Calculated properties

Task: estimate the MACE-MPA-0 (machine-learned potential) result for Rb2In2As2O (space group C2/m).
Answer: unit cell volume (Z = 2) 393.8 Å³

Task: estimate the r2SCAN result for Ba2FeNbO6 (space group Fm-3m) (remark: not the ground state).
Answer: unit cell volume (40 atoms) 534.1 Å³ and volume per atom 13.35 Å³

Task: estimate the PET-OMat-S (machine-learned potential) result for MgCr5Se8 (space group F-43m).
Answer: unit cell volume (Z = 4) 1224 Å³

Task: estimate the GAM result for InAs (space group Pa-3).
Answer: unit cell volume 462.8 Å³ and number of formula units Z 8

Task: estimate the PBEsol result for Hf2SnSiO8 (space group I-4m2).
Answer: unit cell volume 285.9 Å³ and number of formula units Z 2

Q: What does PET-MAD-S 1.6 (machine-learned potential) give for SrTaIr2Al (space group I-4m2)?
A: The unit cell volume is 202.5 Å³ and the number of formula units Z is 2.

Task: estimate the r2SCAN result for La2NiIn4Ge2 (space group I4/mmm).
Answer: unit cell volume 428.1 Å³ and number of formula units Z 2

Q: What does r2SCAN give for Be2Ge2P3Sb (space group C2)?
A: The unit cell volume is 307.6 Å³ and the number of atoms in the cell is 16.